We ran DFT-r2SCAN on monoclinic BaTa₃O₈ (C2/m, #12) and found that its volume of the unit cell is 420.1 Å³, its number of formula units Z is 2 and its volume per atom is 17.50 Å³.
We ran DFT-PBEsol on orthorhombic Ti₂Ru (Cmcm, #63) and found that its volume of the unit cell is 177.6 Å³ and its number of atoms in the cell is 12.
When hexagonal PuIr₃B₂ (P6/mmm, #191) is calculated with HSE12s, the volume of the unit cell (Z = 1) is 79.57 Å³.
When Hf2InC (R3m) is calculated with vdW-DF-cx, the volume of the unit cell (hexagonal axes) is 207.6 Å³, the number of atoms in the cell is 12 and the volume per atom is 17.30 Å³.
We ran DFT (LDA) on rhombohedral PbZnS₂ (R3m, #160) and found that its volume of the unit cell (hexagonal axes) is 296.4 Å³ and its number of atoms in the cell is 12.
We ran r2SCAN+rVV10 on monoclinic Rb₃LiCe₂S₆ (C2/m, #12) and found that its volume of the unit cell (24 atoms) is 657.8 Å³.
When rhombohedral Mg₃InGaO₆ (R3m, #160) is calculated with DFT-r2SCAN, the volume of the unit cell (hexagonal axes) is 387.4 Å³ and the number of formula units Z is 3.
We ran DFT (LDA) on tetragonal CoPtSi₄ (P4/mmm, #123) and found that its volume of the unit cell (Z = 1) is 83.30 Å³.
We ran MACE-MPA-0 (machine-learned potential) on orthorhombic ZnSb and found that its volume of the unit cell is 408.3 Å³ and its number of atoms in the cell is 16.
We ran r2SCAN+U on cubic TiOS (P2₁3, #198) and found that its volume of the unit cell (12 atoms) is 159.6 Å³.
When cubic Tb₅Mg₂₄ (I4̄3m, #217) is calculated with DFT-r2SCAN, the volume of the unit cell is 1424 Å³ and the number of formula units Z is 2.
When rhombohedral CsRbK₂CuAs₂ (R3m, #160) is calculated with MACE-MPA-0 (machine-learned potential), the volume of the unit cell (hexagonal axes) is 851.2 Å³ and the number of atoms in the cell is 21.
When KMn2VS4 (P2) is calculated with r2SCAN+rVV10, the volume of the unit cell (8 atoms) is 205.6 Å³.
We ran PET-MAD-S 1.6 (machine-learned potential) on monoclinic Sc₂GaN₃ (C2/m, #12) and found that its volume of the unit cell is 257.1 Å³ and its number of formula units Z is 4.
When hexagonal CaAl₂TaS₆ (P6₃/mcm, #193) is calculated with DFT-r2SCAN, the volume of the unit cell is 432.6 Å³, the number of atoms in the cell is 20 and the volume per atom is 21.63 Å³.
We ran DFT-r2SCAN on RbCdZrF7 (Cmcm) and found that its volume of the unit cell (Z = 4) is 645.2 Å³.
We ran WC on trigonal HgMnSSe (P3m1, #156) (remark: not the ground state) and found that its volume of the unit cell (4 atoms) is 101.8 Å³ and its volume per atom is 25.46 Å³.
When monoclinic Cd₂MgZn₅Te₈ (Cm, #8) is calculated with DFT-PBEsol, the volume of the unit cell is 962.3 Å³ and the number of formula units Z is 2.
We ran PET-OMAD-S (machine-learned potential) on trigonal SnSi₂ (P3̄m1, #164) and found that its volume of the unit cell is 144.3 Å³, its number of atoms in the cell is 6 and its volume per atom is 24.06 Å³.
We ran r2SCAN+D3(BJ) on triclinic C₁₈H₁₄O₂Se₂ (P1̄, #2) and found that its volume of the unit cell (Z = 1) is 382.2 Å³ and its volume per atom is 10.62 Å³.
We ran AM05 on orthorhombic ordered InP₀.₇₅As₀.₂₅ (Amm2, #38) and found that its volume of the unit cell is 426.6 Å³ and its number of atoms in the cell is 16.
When orthorhombic La₄HF₃Cl₈ (Imm2, #44) is calculated with MACE-MPA-0+D3(BJ) (machine-learned potential), the volume of the unit cell (32 atoms) is 752.1 Å³.
When monoclinic Te₃Se (C2/m, #12) is calculated with r2SCAN+rVV10, the volume of the unit cell (8 atoms) is 236.6 Å³ and the volume per atom is 29.57 Å³.
When Cu3WTe4 (P-43m) is calculated with r2SCAN+rVV10, the volume of the unit cell (Z = 1) is 197.8 Å³.